DFT results

Within r2SCAN+rVV10, trigonal AlBP2 (P-3m1, no. 164) is found to have a cell volume V (Z = 2) of 110.5 Å³.
Within vdW-DF-cx, trigonal CaNSr (P3m1, no. 156) is found to have a cell volume V (6 atoms) of 154.9 Å³ and a volume per atom of 25.81 Å³.
monoclinic FeMnS3 (P2_1/m, no. 11) was studied in r2SCAN (remark: doubtful), where its cell volume V equals 171.6 Å³ and its number of formula units Z equals 2.
Within PET-OMat-S (machine-learned potential), tetragonal Ni8ScTi2Zn4Zr (I4/mmm, no. 139) is found to have a cell volume V of 425.7 Å³ and a number of atoms in the cell of 32.
Within MACE-MPA-0 (machine-learned potential), monoclinic CoGePt3Si3 (Pm, no. 6) is found to have a cell volume V of 118.3 Å³ and a number of atoms in the cell of 8.
AgInSSe (R3m) was studied in PBEsol, where its cell volume V (hexagonal axes) equals 244.5 Å³ and its number of atoms in the cell equals 12.
cubic InLi2Pd (F-43m, no. 216) was studied in PBEsol, where its cell volume V (Z = 4) equals 250.8 Å³.
cubic BaPtSr (F-43m, no. 216) was studied in r2SCAN, where its cell volume V equals 429.9 Å³ and its number of formula units Z equals 4.